Computed values

At the r2SCAN+rVV10 level, La6GeBi2Te3 (C2/m) shows a La–Ge nearest-neighbor distance of 3.06 angstrom, a La–Bi nearest-neighbor distance of 3.24 angstrom and a La–Te nearest-neighbor distance of 3.24 angstrom.

According to DFT (r2SCAN), Pd9PtIn2 (P4/mmm) has a distance between nearest palladium atoms of 2.78 angstrom, a Pd–Pt nearest-neighbor distance of 2.78 angstrom and a Pd–In nearest-neighbor distance of 2.80 angstrom.

At the r2SCAN+rVV10 level, C9H17Cl4N3O5Pt (P-1) shows a H–O nearest-neighbor distance of 0.97 angstrom, a N–H nearest-neighbor distance of 1.02 angstrom, a H–C nearest-neighbor distance of 1.08 angstrom, a N–O nearest-neighbor distance of 1.22 angstrom, a N–C nearest-neighbor distance of 1.29 angstrom and a distance between nearest carbon atoms of 1.38 angstrom.

At the r2SCAN+rVV10 level, LaRhSb (P6_3/mmc) shows a Rh–Sb nearest-neighbor distance of 2.60 angstrom and a La–Rh nearest-neighbor distance of 3.35 angstrom.

At the DFT (r2SCAN) level, Ca2LaZn4 (Immm) shows a distance between nearest zinc atoms of 2.56 angstrom, a Ca–Zn nearest-neighbor distance of 3.08 angstrom and a La–Zn nearest-neighbor distance of 3.27 angstrom.

At the DFT (r2SCAN) level, Rb3YF6 (Fm-3m) shows an Y–F nearest-neighbor distance of 2.16 angstrom and a Rb–F nearest-neighbor distance of 2.63 angstrom.

At the DFT (r2SCAN) level, CdVSbO6 (P-31c) shows a V–O nearest-neighbor distance of 1.88 angstrom, a Sb–O nearest-neighbor distance of 1.98 angstrom and a Cd–O nearest-neighbor distance of 2.33 angstrom.

At the DFT (r2SCAN) level, LaFe4Ga8 (I4/mmm) shows a distance between nearest iron atoms of 2.54 angstrom, a Fe–Ga nearest-neighbor distance of 2.56 angstrom and a La–Ga nearest-neighbor distance of 3.06 angstrom.

At the DFT (r2SCAN) level, BaGa2TiO6 (C2/c) shows a Ti–O nearest-neighbor distance of 1.79 angstrom, a Ga–O nearest-neighbor distance of 1.85 angstrom and a Ba–O nearest-neighbor distance of 2.60 angstrom.

According to r2SCAN+rVV10, La2SbTe3 (P4/nmm) has a distance between nearest antimony atoms of 3.16 angstrom, a distance between nearest tellurium atoms of 3.16 angstrom and a La–Te nearest-neighbor distance of 3.27 angstrom.

According to DFT (r2SCAN), PdPtZn6 (P4/mmm) has a Pt–Zn nearest-neighbor distance of 2.69 angstrom, a distance between nearest zinc atoms of 2.69 angstrom and a Pd–Zn nearest-neighbor distance of 2.70 angstrom.

According to DFT (r2SCAN), La3RuSi2 (Pnma) has a Ru–Si nearest-neighbor distance of 2.52 angstrom, a La–Ru nearest-neighbor distance of 2.72 angstrom and a La–Si nearest-neighbor distance of 2.98 angstrom.

According to r2SCAN+rVV10, BaAu2SnSe4 (I222) has an Au–Se nearest-neighbor distance of 2.45 angstrom, a Sn–Se nearest-neighbor distance of 2.56 angstrom and a Ba–Se nearest-neighbor distance of 3.39 angstrom.

According to r2SCAN+rVV10, ZrSiTe4 (Cmc2_1) has a Si–Te nearest-neighbor distance of 2.61 angstrom, a distance between nearest tellurium atoms of 2.74 angstrom and a Zr–Si nearest-neighbor distance of 2.80 angstrom.

According to DFT (r2SCAN), Mg5Ag4Zn2 (P-1) has an Ag–Zn nearest-neighbor distance of 2.63 angstrom and a Mg–Ag nearest-neighbor distance of 2.77 angstrom.

According to DFT (r2SCAN), BaMgGa2Al2 (P-3m1) has a Ga–Al nearest-neighbor distance of 2.63 angstrom, a Mg–Al nearest-neighbor distance of 2.95 angstrom and a Ba–Ga nearest-neighbor distance of 3.53 angstrom.

At the r2SCAN+U level, SrTiVO5 (C2/c) shows a V–O nearest-neighbor distance of 1.78 angstrom, a Ti–O nearest-neighbor distance of 1.89 angstrom and a Sr–O nearest-neighbor distance of 2.47 angstrom.

According to DFT (r2SCAN), DyRuAsO (P4/nmm) has a Dy–O nearest-neighbor distance of 2.26 angstrom and a Ru–As nearest-neighbor distance of 2.41 angstrom.

According to r2SCAN+rVV10, CsAlP2SeS6 (C2) has a P–S nearest-neighbor distance of 2.02 angstrom, a P–Se nearest-neighbor distance of 2.29 angstrom, an Al–S nearest-neighbor distance of 2.42 angstrom and a Cs–Se nearest-neighbor distance of 3.58 angstrom.

According to DFT (r2SCAN), Hf4Ni2AsP (Pm) has a Ni–P nearest-neighbor distance of 2.30 angstrom, a Ni–As nearest-neighbor distance of 2.38 angstrom, a Hf–Ni nearest-neighbor distance of 2.63 angstrom and a Hf–P nearest-neighbor distance of 2.68 angstrom.

At the r2SCAN+U level, BaSrLaWO6 (P-1) shows a W–O nearest-neighbor distance of 1.93 angstrom, a La–O nearest-neighbor distance of 2.33 angstrom, a Sr–O nearest-neighbor distance of 2.53 angstrom and a Ba–O nearest-neighbor distance of 2.66 angstrom.

At the DFT (r2SCAN) level, Ca3Zn2Al9 (Immm) shows a Zn–Al nearest-neighbor distance of 2.60 angstrom, a distance between nearest aluminum atoms of 2.65 angstrom, a Ca–Zn nearest-neighbor distance of 3.14 angstrom and a Ca–Al nearest-neighbor distance of 3.18 angstrom.

At the DFT (r2SCAN) level, Sc3PdCu2 (P-3m1) shows a Sc–Cu nearest-neighbor distance of 2.76 angstrom and a Sc–Pd nearest-neighbor distance of 2.82 angstrom.

At the DFT (r2SCAN) level, CaPdCuP2 (I-4m2) shows a distance between nearest phosphorus atoms of 2.22 angstrom, a Cu–P nearest-neighbor distance of 2.43 angstrom, a Pd–P nearest-neighbor distance of 2.43 angstrom and a Ca–P nearest-neighbor distance of 3.07 angstrom.

According to r2SCAN+rVV10, Ba3As2 (R-3c) has a Ba–As nearest-neighbor distance of 3.24 angstrom.

According to r2SCAN+rVV10, Cs3Ce2AgS6 (C2/m) has a Ce–S nearest-neighbor distance of 2.73 angstrom, an Ag–S nearest-neighbor distance of 2.81 angstrom and a Cs–S nearest-neighbor distance of 3.42 angstrom.

According to DFT (r2SCAN), Pt4Zn (I4/m) has a Pt–Zn nearest-neighbor distance of 2.72 angstrom.

According to DFT (r2SCAN), FeCo6Ge (P-6m2) has a distance between nearest cobalt atoms of 2.49 angstrom, a Co–Ge nearest-neighbor distance of 2.50 angstrom and a Fe–Co nearest-neighbor distance of 2.50 angstrom.

According to DFT (r2SCAN), ZrNbCu2Si4 (P4mm) has a Cu–Si nearest-neighbor distance of 2.39 angstrom, a distance between nearest silicon atoms of 2.56 angstrom, a Nb–Si nearest-neighbor distance of 2.68 angstrom and a Zr–Si nearest-neighbor distance of 2.72 angstrom.

At the r2SCAN+rVV10 level, HgP (R-3m) shows a distance between nearest phosphorus atoms of 2.25 angstrom and a distance between nearest mercury atoms of 3.27 angstrom.

At the DFT (r2SCAN) level, VMnNi6 (P4/mmm) shows a distance between nearest nickel atoms of 2.46 angstrom, a V–Ni nearest-neighbor distance of 2.46 angstrom and a Mn–Ni nearest-neighbor distance of 2.50 angstrom.

According to DFT (r2SCAN), Sr5Si2N6 (C2/m) has a Si–N nearest-neighbor distance of 1.75 angstrom and a Sr–N nearest-neighbor distance of 2.51 angstrom.